## ordered Hf0.5Zr0.5Al (Amm2)
r2SCAN results
EFG tensor eigenvalue Vzz for Hf: -20.4 ×10²¹ V/m²
asymmetry parameter η of the Hf EFG tensor: 0.49
magnitude of the Hf quadrupole coupling constant: 1659 MHz
highest ν_NQR(Hf): 347 MHz
EFG tensor eigenvalue Vzz for Zr: -9.35 ×10²¹ V/m²
asymmetry parameter η of the Zr EFG tensor: 0.55